Computed values

FeCoNi2 in Cm | WC (remark: another spin order may be lower) | magnetic moment 5.19 μB per formula unit
SbSiTe3 in No. 148 | r2SCAN | magnetic moment 0.00 μB per formula unit
Ba-Eu-Cu-Al compound Ba2EuCu6Al3 in No. 12 | HSE06 (remark: another spin order may be lower) | magnetic moment 7.72 μB per formula unit
europium ruthenium silicide EuRu2Si2 in No. 139 | HSE12 | magnetic moment 6.99 μB per formula unit
Sn5Te4 in R-3m | r²SCAN+rVV10 | magnetic moment 0.00 μB per formula unit
K5NaC6O18 in No. 1 | PBEsol | magnetic moment 0.00 μB per formula unit
LiSbSiO4 in No. 4 | r²SCAN+U | magnetic moment 0.00 μB per formula unit
strontium gallium tungsten oxide SrGaWO5 in No. 15 | r²SCAN+U | magnetic moment 0.00 μB per formula unit
lithium beryllium silicide Li2BeSi5 in No. 19 | r2SCAN | magnetic moment 0.00 μB per formula unit
Mn8Si in Cmcm | r2SCAN | magnetic moment 3.09 μB per formula unit
Ti-Pd-Sn compound Ti2Pd2Sn in No. 166 | r²SCAN+D3(BJ)-ATM | magnetic moment 2.09 μB per formula unit
Li3CuCl6 in R3 | r2SCAN (remark: another spin order may be lower) | magnetic moment 2.0 μB per formula unit